First-principles data

crystal  space group  theory  total spin moment [μB/formula unit]
Sr2Fe(CN)2  Ibam  r²SCAN  0.00